Pt5Ge (C2/m, #12) was studied in PET-MAD-S 1.6 (machine-learned potential), where its arithmetic mean of the Voigt and Reuss shear moduli equals 31.72 GPa, its VRH Young's modulus equals 90.62 GPa, its Voigt-Reuss-Hill Poisson ratio ν_VRH equals 0.429, its longitudinal sound velocity v_l (polycrystalline) equals 3.678 km/s, its polycrystalline transverse sound velocity equals 1.300 km/s and its θ_D from elastic constants equals 176.6 K.
C18H6F6N2O4 (P21/c, #14) was studied in r2SCAN+rVV10, where its E above hull equals 259 meV atom⁻¹, its cohesive energy E_c equals 5.52 eV per atom and its density equals 1.92 g cm⁻³.
Within r2SCAN+rVV10, In3SbS6 (P21/m, #11) is found to have an E above hull of 32 meV atom⁻¹, a cohesive energy E_c of 3.55 eV per atom, a density of 4.76 g cm⁻³ and a spin-orbit-corrected formation energy per atom of -0.629 eV per atom.
Within r2SCAN, In2Ga4Sn3 (C2/m) is found to have a ħω_p of 7.60 eV, an RMS Fermi velocity of 10.9 ×10⁵ m/s, a figure of merit ρ_0λ of 9.83 ×10⁻¹⁶ Ω m², a ħω_p,min of 6.60 eV, a maximum Drude plasma frequency of 8.55 eV and a resistivity–mean free path product along the best axis of 8.08 ×10⁻¹⁶ Ω m².
B6As (Cmcm, #63) was studied in r2SCAN, where its bulk modulus B_0 equals 191 GPa. In the lab, B6As (rhombohedral (icosahedral)) shows a bulk modulus of 150 GPa (298 K, Vinet equation-of-state fit, up to 47 GPa, synchrotron X-ray diffraction).
Within PET-OMAD-S (machine-learned potential), Pb3Ge6C (R3m, #160) (remark: without LO-TO splitting) is found to have a highest optical phonon frequency at Γ of 662 cm-1.
the CaS(100)/MoSe2(0001) interface was studied in r2SCAN+rVV10 with HSE06 band edges, where its valence band offset (CaS relative to MoSe2) equals -0.105 eV and its conduction band offset (CaS relative to MoSe2) equals 1.89 eV.
Within PBEsol+DMFT, Rb2MgMnF6 (P4/mmm, #123) (+1.5% biaxial strain in the (001) plane) (remark: not the ground state) is found to have a long-time d-shell moment in the paramagnet (maximum over sites) of 4.919 μB and an instantaneous d-shell moment (maximum over sites) of 4.927 μB.
Within r2SCAN+rVV10, C20H6F10N2 (P-1, #2) is found to have a calculated E_gap of 1.9 eV.
SrLaIr (P3m1) was studied in SOGGA, where its calculated E_gap equals 0.0 eV.
Within r2SCAN+rVV10, a film of TaAs(001) on SrTiO3(100) (remark: this method failed a lab check: work of separation) is found to have an interface separation energy of 0.853 J m⁻².
Within r2SCAN, CaTiN2(010) surface (Pmmn, #59) (top layer CaTiN2, then CaTiN2, from the bulk band edges) is found to have a surface EA of 2.9 eV.